Calculations on CrVMoO7 (P-1) with r2SCAN+U yield a phonon mean free path at 50% cumulative lattice thermal conductivity at 300 K (BTE, r2SCAN+U) of 5.8 nm, a relative weight of four-phonon processes in the scattering of heat-conducting phonons at 300 K (r2SCAN+U Boltzmann transport) of 28.5 % and an enhancement of lattice thermal conductivity by isotopic purification at 300 K (r2SCAN+U) of 0.34 %.
With r2SCAN+U, we obtain for La5Mo2O12 (C2) a phonon mean free path at 50% cumulative lattice thermal conductivity at 300 K (BTE, r2SCAN+U) of 44.9 nm, a relative weight of four-phonon processes in the scattering of heat-conducting phonons at 300 K (r2SCAN+U Boltzmann transport) of 4.3 % and a ratio of polycrystalline (50 nm grains) to single-crystal lattice thermal conductivity at 300 K in r2SCAN+U of 56.7 %.